Calculated properties

| crystal | space group | case | theory | remark | result |
|---|---|---|---|---|---|
| K2H6TeO10Se | C2/c, no. 15 | - | r2SCAN | - | average frequency weighted by the K partial VDOS 104 cm-1; average frequency weighted by the H partial VDOS 1653 cm-1; average frequency weighted by the Te partial VDOS 237 cm-1; average frequency weighted by the Se partial VDOS 328 cm-1; average frequency weighted by the O partial VDOS 436 cm-1 |
| lanthanum bismuth sulfide (La3BiS6) | R-3, no. 148 | (0001) slab | r2SCAN+rVV10 | - | surface ionization potential 5.23 eV |
| rhombohedral TiBaO3 | - | - | r2SCAN | - | NLO coefficient d_powder 13.4 pm/V; maximum SHG coefficient d for parallel pump and harmonic polarizations 20.9 pm/V; Miller δ 0.174 pm/V |
| W3VS4Se4 | Imm2, no. 44 | - | r2SCAN+D3(BJ) | - | volume per atom 19.1 Å^3/atom |
| beryllium palladium platinum telluride (Be6PdPtTe8) | Pmm2, no. 25 | - | r2SCAN+rVV10 | - | ρ 6.12 g cm⁻³; energy relative to competing phases 63 meV per atom; cohesive energy per atom 3.77 eV per atom |
| intermetallic Ba6Ag5Au | Cmmm, no. 65 | - | r2SCAN | - | plasma frequency 4.38 eV; Fermi-surface rms average of vF 5.20 ×10⁵ m/s; product of resistivity and mean free path 14.1 ×10⁻¹⁶ Ω m²; smallest intraband plasma frequency 4.30 eV; Drude plasma energy (maximum over directions) 4.47 eV; figure of merit ρλ along the optimal transport axis 13.6 ×10⁻¹⁶ Ω m² |
| Sc2Mg3Ag2 | C2/m | - | r2SCAN | - | ΔHf -0.10 eV per atom |
| Na5GeP3 | P21/c, no. 14 | - | r2SCAN | - | elastic stiffness C11 62.2 GPa; elastic stiffness C12 19.2 GPa; elastic stiffness C13 26.3 GPa; elastic stiffness C22 49.8 GPa; elastic stiffness C23 21.3 GPa; elastic stiffness C33 53.5 GPa |
| calcium gallium selenide (CaGa2Se4) | I422, no. 97 | Ga-on-Ca antisite defect | r2SCAN+rVV10 with HSE06 band edges | - | (0/+) level relative to the valence band maximum 0.85 eV; (0/+) level's depth below the conduction band minimum 1.77 eV; (-/0) level relative to the valence band maximum 0.95 eV; (-/0) level's depth below the conduction band minimum 1.67 eV |
| aluminum vanadium oxide (Al2V4O9) | C2/c, no. 15 | (100) slab, terminated by Al2O3 over O, from the bulk band edges | r2SCAN+U | - | surface electron affinity (EA) 4.93 eV |
| AgCuInGaTe4 | I-4 | electrons | r2SCAN with spin–orbit coupling | The undoped crystal's own electrons and holes change the coefficient by 10 μV/K or more up to 10¹⁸ per cm³ at 900 K, and the second set's often at heavier doping and lower temperature too. Those values hang on the gap, and on giving electrons and holes the same relaxation time. r2SCAN usually makes a gap too narrow. HSE06 gives these bands a gap of 0.90 eV | maximum PF/τ at room temperature with a Seebeck coefficient of at least 100 μV/K in magnitude 0.89 ×10¹⁰ W/(m K² s); maximum PF/τ at 600 K with a Seebeck coefficient of at least 100 μV/K in magnitude 8.4 ×10¹⁰ W/(m K² s) |
| intermetallic PaRu2Au | P4/mmm, no. 123 | - | r2SCAN | - | volume per atom 17.1 Å^3/atom |
| gold tin antimonide (AuSn3Sb2) | I4/mmm, no. 139 | In-for-Sn substitution (next to 4 Au and 2 Sb), on 1 of 15 sublattice sites | r2SCAN | - | substitution energy E_sub -0.21 eV |
| CuY3GeS7 | P63, no. 173 | positive charge carriers (holes) | HSE06 with spin–orbit coupling | - | (PF/τ)_max (300 K) 7.4 ×10¹⁰ W/(m K² s); (PF/τ)_max (600 K) 13 ×10¹⁰ W/(m K² s); (PF/τ)_max (900 K) 14 ×10¹⁰ W/(m K² s) |
| amorphous Hf0.7Nb0.3O1.84N0.2 on GaN | - | - | r2SCAN with hybrid band edges | a learned potential made the glass | valence band offset (barrier for holes from GaN into Hf0.7Nb0.3O1.84N0.2) 0.631 eV |
| Sr3SiO5 | P63mc, no. 186 | - | r2SCAN | - | net magnetization 0.00 μ_B/atom |